DFT results

## RbAsCl3F in P1
AM05 results
unit-cell volume: 193.2 Å³
number of atoms in the cell: 6

## MoReS2Se2 in Cm
PBE+D3(BJ) results
unit-cell volume: 217.6 Å³
number of atoms in the cell: 12